First-principles data

## Rb2SrNpTe4 in P2/m
r2SCAN+rVV10 results
volume: 39.5 Å³/atom